Simulation summary

formula, space group, system, theory, result
TiCoAg2, P4mm, on the lattice of TiCoCu2, PBEsol, density of states N(E) averaged over approximately EF ± 0.2 eV 0.484 states/eV per atom; Fermi velocity averaged over the Fermi surface 3.537 10⁵ m/s; ħω_p (directional average) 3.952 eV; ωp (basal plane) 4.532 eV; Drude plasma frequency for light polarized along c 2.406 eV; orientation-averaged ρλ product 14.05 10⁻¹⁶ Ω m²
Fe2PBr, P4mm, "two-dimensional structure, layer count 3", PBE+D3(BJ), cleaving energy 0.56 J/m^2
TaZr2TiN4, P4/mmm, -, PBEsol, lowest q = 0 optical phonon frequency ν_opt (minus sign if imaginary) 132.8 cm^-1; phonon-induced electrical resistivity parallel to the basal plane at 300 K 27.20 μΩ cm; phonon contribution to the c-axis resistivity at 300 K 21.52 μΩ cm; total EPC strength λ 1.479; mean free path of electrons at 300 K 2.689 nm
AlHS2, Cc, "gap: HSE06, wavelength: 589, thickness: 500", "r2SCAN with independent particles and HSE06's gap, at long wavelengths", n(0) (IPA) 2.02; long-wavelength birefringence in the independent-particle approximation 0.121